First-principles data

According to derived from G0W0@HSE06, Ba4GaSbO8 (#65) has a widening of HSE06's gap by G0W0 of 0.91 eV.